Calculated properties

[DFT-HSE06] Al6Co4NbTa in I4/mmm: cell volume (24 atoms) = 308.7 Å³